crystal	symmetry	theory	result
TlCuFeF$_6$	C2, #5	r2SCAN+U	absolute value of the spin moment μ$_S$ at the Cu site (SOC included) 0.77 μ_B; absolute value of the spin moment μ$_S$ at the Fe site (SOC included) 4.03 μ_B; total spin magnetic moment with spin-orbit coupling 4.00 μB per formula unit
CeEuNi$_2$Sn$_4$	Amm2, #38	DFT-r2SCAN	absolute value of the spin moment μ$_S$ at the Ce site (SOC included) 1.02 μ_B; absolute value of the spin moment μ$_S$ at the Eu site (SOC included) 6.80 μ_B
MnCu4Au3	Pmma	DFT-r2SCAN	absolute value of the spin moment μ$_S$ at the Mn site (SOC included) 4.10 μ_B
FeNiPt$_3$	C2/c, #15	DFT-r2SCAN	absolute value of the spin moment μ$_S$ at the Fe site (SOC included) 3.40 μ_B; absolute value of the spin moment μ$_S$ at the Ni site (SOC included) 0.91 μ_B; absolute value of the spin moment μ$_S$ at the Pt site (SOC included) 0.35 μ_B; total spin magnetic moment with spin-orbit coupling 5.14 μB per formula unit